Simulation summary

Formula & Symmetry & Theory & Orientationally averaged static dielectric constant ε(0) & Mean polar optical phonon energy [meV] & Average phonon energy [meV] \\
\hline
ZnO2 & Pa-3 & r2SCAN meta-GGA & 9.9 & 53 & 45 \\